At the r²SCAN level, MgNbB4 [Immm] shows a total magnetic moment per formula unit of 0.00 Bohr magnetons.